First-principles data

Calculations on SrAu₂Bi₂ in I4/mmm with r2SCAN+rVV10 yield a resistivity × MFP, worst axis of 120 ×10⁻¹⁶ Ω m².
With r2SCAN, we obtain for MnScCr₂Se₆ in R3 a resistivity × MFP, worst axis of 87.6 ×10⁻¹⁶ Ω m² and a transport spin polarization Pt of 100 %.
With r2SCAN, we obtain for Mg₃Au₁₂Ga in P4/mmm a resistivity × MFP, worst axis of 12.2 ×10⁻¹⁶ Ω m².
With r2SCAN, we obtain for Y₈GeP₃Se₄ in R3̄m a resistivity × MFP, worst axis of 25.0 ×10⁻¹⁶ Ω m².
Calculations on Sr₂TlN in Cmcm with r2SCAN+rVV10 yield a resistivity × MFP, worst axis of 228 ×10⁻¹⁶ Ω m².
Calculations on La₆Zn₅Bi in Cmmm with r2SCAN yield a resistivity × MFP, worst axis of 36.4 ×10⁻¹⁶ Ω m².
With r2SCAN, we obtain for Ti₈AuSn₂ in C2/m a resistivity × MFP, worst axis of 53.0 ×10⁻¹⁶ Ω m².
With r2SCAN, we obtain for Ba₂AlTe₃O₁₂ in R3̄m a resistivity × MFP, worst axis of 53.7 ×10⁻¹⁶ Ω m².
With r2SCAN, we obtain for La4MgGa in Pm a resistivity × MFP, worst axis of 33.8 ×10⁻¹⁶ Ω m² and a transport spin polarization Pt of 0.0 %.
Calculations on Sr₃Cu₄Sn₄ in Immm with r2SCAN yield a resistivity × MFP, worst axis of 34.1 ×10⁻¹⁶ Ω m².
Calculations on Ni2RhGe in Fmmm with r2SCAN yield a resistivity × MFP, worst axis of 29.4 ×10⁻¹⁶ Ω m² and a transport spin polarization Pt of 9 %.
Calculations on Co₃RuAl₄ in P4/mmm with r2SCAN yield a resistivity × MFP, worst axis of 20.1 ×10⁻¹⁶ Ω m².
With r2SCAN, we obtain for WPt₅ in Cmmm a resistivity × MFP, worst axis of 16.5 ×10⁻¹⁶ Ω m².
With r2SCAN, we obtain for Zr₃Al₂ in P4₂/mnm a resistivity × MFP, worst axis of 24.1 ×10⁻¹⁶ Ω m².
Calculations on ScAlGe in Pnma with r2SCAN yield a resistivity × MFP, worst axis of 36.3 ×10⁻¹⁶ Ω m².
Calculations on Ag5Mn2Cl12 in C2/m with r2SCAN+U yield a resistivity × MFP, worst axis of 282 ×10⁻¹⁶ Ω m² and a transport spin polarization Pt of -3 %.
With r2SCAN, we obtain for TiMn₂AlC₂ in P6₃/mmc a resistivity × MFP, worst axis of 95.2 ×10⁻¹⁶ Ω m².
Calculations on YbCu₄Ga₈ in I4/mmm with r2SCAN yield a resistivity × MFP, worst axis of 15.1 ×10⁻¹⁶ Ω m².
Calculations on Ba₂CuAl₇ in P4̄m2 with r2SCAN yield a resistivity × MFP, worst axis of 37.9 ×10⁻¹⁶ Ω m².